r2SCAN+rVV10 gives amorphous arsenic-tellurium-selenium (5 at.% As, 45 at.% Te and 50 at.% Se) (remark: a learned potential made the glass; this method failed its lab check; its conductivities tend to be low) a κ<sub>AF</sub> at room temperature of 0.138 W/m·K and a thermal diffusivity κ/(ρc) at room temperature of 0.113 mm²/s.